Computed values

PbSr₄Te₄Se (No. 8)
functional: DFT-r2SCAN
volume of the unit cell (20 atoms): 717.8 Å³
volume per atom: 35.89 Å³

BiLi₂Rb₄Sb (No. 38)
functional: HSE12
volume of the unit cell: 648.0 Å³
number of atoms in the cell: 16

Al₃SbO₇ (No. 2)
functional: DFT-r2SCAN
volume of the unit cell (22 atoms): 210.3 Å³

CuPt₅ (No. 12)
functional: DFT-r2SCAN
volume of the unit cell: 176.9 Å³
number of formula units Z: 2

Ga₃InO₆ (No. 8)
functional: PBEsol+D3(BJ)
volume of the unit cell: 227.6 Å³
number of atoms in the cell: 20

TaNa₃Se₃S (No. 8)
functional: r2SCAN+D3(BJ)
volume of the unit cell: 483.0 Å³
number of formula units Z: 2
volume per atom: 30.19 Å³

HgCdSeTe (R3m)
functional: Stillinger-Weber (force field)
volume of the unit cell (hexagonal axes): 368.0 Å³
number of formula units Z: 3
volume per atom: 30.67 Å³

Zn₃Mg₂SSe₄ (No. 160)
functional: DFT-PBEsol
volume of the unit cell (hexagonal axes, 30 atoms): 694.1 Å³

VCs₂Br₄I₂ (No. 139)
functional: DFT-r2SCAN
volume of the unit cell (Z = 2): 674.0 Å³
volume per atom: 37.45 Å³

inverse spinel TiMg₂O₄ (No. 74)
functional: DFT-PBEsol
volume of the unit cell (Z = 4): 299.6 Å³

CoZn₃Te₄O₁₂ (No. 2)
functional: MACE-MPA-0 (machine-learned potential)
volume of the unit cell (Z = 1): 253.1 Å³
volume per atom: 12.66 Å³

SnAlBa₂P (No. 11)
functional: DFT-PBEsol
volume of the unit cell: 337.5 Å³
number of formula units Z: 2